Calculated properties

r2SCAN+SOC run on La2AgIn3 (Cm) finished: unit-cell volume = 328.6 Å³, number of atoms in the cell = 12